Calculated properties

At the r2SCAN+D3(BJ) level, SnWS4 (space group R3m) shows a formation energy of -0.5 eV/atom. At the HSE06 level, MgCd2HgS2Se2 (space group Pm) shows a formation energy of -0.8 eV/atom. At the r2SCANh level, CaHgTi2O6 (space group Ama2) shows a formation energy of -2.8 eV/atom. According to r2SCAN+D3, OsO2 (space group P42/mnm) has a formation energy of -1.1 eV/atom. Experimentally, it has a formation enthalpy of -70.4 kcal/mol (298 K). At the MS2 level, Ba2SrPbS4 (space group P2/m) shows a formation energy of -1.9 eV/atom. At the r2SCAN level, VFeB3 (space group Cmcm) shows a formation energy of -0.6 eV/atom. At the r2SCAN+U+rVV10 level, CsKVCl6 (space group Cm) shows a formation energy of -1.8 eV/atom. At the LDA level, K4CdP2 (space group R-3m) shows a formation energy of -0.4 eV/atom. At the r2SCAN level, Na3In3HfS8 (space group R-3m) shows a formation energy of -1.2 eV/atom. At the r2SCAN level, Ba2Ag5Al4Ge (space group Amm2) shows a formation energy of -0.3 eV/atom. According to r2SCAN, V8WGe (space group I41/a) has a formation energy of -0.1 eV/atom. At the HSE06 level, Mn4CuAl5 (space group P4/mmm) (remark: doubtful: it includes the strain energy of another functional's geometry) shows a formation energy of 0.0 eV/atom. At the PET-OMat-S (machine-learned potential) level, HfGaAl2 (space group P4/mmm) shows a formation energy of -0.4 eV/atom. According to vdW-DF, Rb2SnClBr5 (space group I4mm) has a formation energy of -1.6 eV/atom. According to PBEsol, PbB2ZrO6 (space group R-3) has a formation energy of -2.6 eV/atom. At the r2SCAN+rVV10 level, La6GeS3Cl2 (space group C2/m) shows a formation energy of -2.1 eV/atom. According to HSE06, InGaB2P4 (space group Amm2) has a formation energy of -0.1 eV/atom. According to r2SCAN, FeAu4 (space group I4/m) has a formation energy of 0.1 eV/atom. According to r2SCAN, K6PbSe4 (space group P63mc) has a formation energy of -1.2 eV/atom. According to r2SCAN, LaPaO4 (space group I41/amd) has a formation energy of -4.0 eV/atom. At the r2SCAN+rVV10 level, Zn2AuSbO6 (space group Cc) shows a formation energy of -1.3 eV/atom. At the r2SCAN level, La2RuPd (space group Amm2) shows a formation energy of -0.5 eV/atom. According to r2SCAN, Zr4Zn2O (space group C2/m) has a formation energy of -1.0 eV/atom. According to r2SCAN+rVV10, HfZrSe4 (space group C2/m) has a formation energy of -1.5 eV/atom.